DFT results

PET-OMat-S (machine-learned potential) run on CrMn3P4 (Pm) finished: cell volume = 97.29 Å³, number of formula units Z = 1
r²SCAN run on PbAg2GeO4 (I222) finished: cell volume V (Z = 2) = 237.4 Å³